First-principles data

At the r²SCAN level, MnPd$_{14}$Sn in P4/mmm, no. 123 shows an energy above the ground-state hull of 11 meV atom⁻¹, a cohesion energy of 4.22 eV/atom, a DOS at E$_{F}$ of 1.00 per eV per atom, a bare electronic specific heat coefficient γ of 37.8 mJ/(mol K²), a ρ$_{calc}$ of 11.38 g/cc and a spin-orbit-corrected formation energy per atom of -0.223 eV/atom. At the r²SCAN level, BaRhPdAs$_{2}$ in I$\bar{4}$m2, no. 119 shows an energy above the ground-state hull of 61 meV atom⁻¹, a cohesion energy of 4.30 eV/atom, a DOS at E$_{F}$ of 0.75 per eV per atom, a bare electronic specific heat coefficient γ of 8.90 mJ/(mol K²) and a ρ$_{calc}$ of 7.42 g/cc. At the r²SCAN level, Ba3La3Cu6O14 in Fmm2 shows an energy above the ground-state hull of 12 meV atom⁻¹, a cohesion energy of 5.25 eV/atom, a DOS at E$_{F}$ of 0.06 per eV per atom, a bare electronic specific heat coefficient γ of 3.6 mJ/(mol K²) and a ρ$_{calc}$ of 6.74 g/cc. At the r²SCAN level, ZrPtGa$_{5}$ in P4/mmm, no. 123 shows an energy above the ground-state hull of 66 meV atom⁻¹, a cohesion energy of 4.15 eV/atom, a DOS at E$_{F}$ of 0.37 per eV per atom, a bare electronic specific heat coefficient γ of 6.09 mJ/(mol K²), a ρ$_{calc}$ of 8.69 g/cc and a spin-orbit-corrected formation energy per atom of -0.496 eV/atom. At the r²SCAN+rVV10 level, RbAg$_{2}$OsBr$_{8}$ in P$\bar{1}$, no. 2 shows an energy above the ground-state hull of 42 meV atom⁻¹, a cohesion energy of 2.87 eV/atom, a DOS at E$_{F}$ of 0.33 per eV per atom, a bare electronic specific heat coefficient γ of 9.4 mJ/(mol K²), a ρ$_{calc}$ of 5.39 g/cc and a spin-orbit-corrected formation energy per atom of -0.574 eV/atom. At the r²SCAN level, SrY$_{2}$S$_{3}$ in Immm, no. 71 shows an energy above the ground-state hull of 50 meV atom⁻¹, a cohesion energy of 5.43 eV/atom, a DOS at E$_{F}$ of 0.35 per eV per atom, a bare electronic specific heat coefficient γ of 4.92 mJ/(mol K²) and a ρ$_{calc}$ of 4.39 g/cc. At the r²SCAN level, HfCo$_{2}$Zn in P4/mmm, no. 123 shows an energy above the ground-state hull of 73 meV atom⁻¹, a cohesion energy of 4.49 eV/atom, a DOS at E$_{F}$ of 0.09 per eV per atom, a bare electronic specific heat coefficient γ of 0.84 mJ/(mol K²), a ρ$_{calc}$ of 11.18 g/cc and a spin-orbit-corrected formation energy per atom of -0.180 eV/atom. At the r²SCAN level, FeCo6 in I4/mmm shows an energy above the ground-state hull of 3 meV atom⁻¹, a cohesion energy of 4.78 eV/atom, a DOS at E$_{F}$ of 0.80 per eV per atom, a bare electronic specific heat coefficient γ of 13.30 mJ/(mol K²) and a ρ$_{calc}$ of 8.75 g/cc. At the r²SCAN+rVV10 level, Tl$_{5}$Os$_{2}$Br$_{12}$ in P$\bar{1}$, no. 2 shows an energy above the ground-state hull of 114 meV atom⁻¹, a cohesion energy of 2.99 eV/atom, a DOS at E$_{F}$ of 0.39 per eV per atom, a bare electronic specific heat coefficient γ of 17.3 mJ/(mol K²), a ρ$_{calc}$ of 6.07 g/cc and a spin-orbit-corrected formation energy per atom of -0.490 eV/atom. At the r²SCAN level, FeCo$_{2}$Rh$_{9}$ in P4/mmm, no. 123 shows an energy above the ground-state hull of 32 meV atom⁻¹, a cohesion energy of 5.28 eV/atom, a DOS at E$_{F}$ of 0.85 per eV per atom, a bare electronic specific heat coefficient γ of 24.1 mJ/(mol K²) and a ρ$_{calc}$ of 11.39 g/cc. At the r²SCAN level, Sc$_{8}$In$_{2}$Ga in Immm, no. 71 shows an energy above the ground-state hull of 104 meV atom⁻¹, a cohesion energy of 3.95 eV/atom, a DOS at E$_{F}$ of 0.76 per eV per atom, a bare electronic specific heat coefficient γ of 19.7 mJ/(mol K²) and a ρ$_{calc}$ of 4.31 g/cc. According to r²SCAN, La2Ni3ZnSb4 in P-4m2 has an energy above the ground-state hull of 82 meV atom⁻¹, a cohesion energy of 4.03 eV/atom, a DOS at E$_{F}$ of 0.38 per eV per atom, a bare electronic specific heat coefficient γ of 9.0 mJ/(mol K²), a ρ$_{calc}$ of 7.97 g/cc and a spin-orbit-corrected formation energy per atom of -0.682 eV/atom. At the r²SCAN level, TiTaNbMo in Imm2, no. 44 shows an energy above the ground-state hull of 21 meV atom⁻¹, a cohesion energy of 6.26 eV/atom, a DOS at E$_{F}$ of 1.03 per eV per atom, a bare electronic specific heat coefficient γ of 9.76 mJ/(mol K²), a ρ$_{calc}$ of 10.17 g/cc and a spin-orbit-corrected formation energy per atom of -0.084 eV/atom. At the r²SCAN level, MnNiPdGa in F$\bar{4}$3m, no. 216 shows an energy above the ground-state hull of 65 meV atom⁻¹, a cohesion energy of 4.14 eV/atom, a DOS at E$_{F}$ of 0.57 per eV per atom, a bare electronic specific heat coefficient γ of 5.40 mJ/(mol K²) and a ρ$_{calc}$ of 8.98 g/cc. According to r²SCAN, Ca$_{2}$Ir$_{4}$ZnAs$_{3}$ in P$\bar{4}$m2, no. 115 has an energy above the ground-state hull of 33 meV atom⁻¹, a cohesion energy of 4.93 eV/atom, a DOS at E$_{F}$ of 0.46 per eV per atom, a bare electronic specific heat coefficient γ of 10.9 mJ/(mol K²), a ρ$_{calc}$ of 10.69 g/cc and a spin-orbit-corrected formation energy per atom of -0.636 eV/atom. According to r²SCAN, VGeSi in P3$_{2}$12, no. 153 has an energy above the ground-state hull of 109 meV atom⁻¹, a cohesion energy of 4.67 eV/atom, a DOS at E$_{F}$ of 0.44 per eV per atom, a bare electronic specific heat coefficient γ of 3.15 mJ/(mol K²) and a ρ$_{calc}$ of 6.24 g/cc.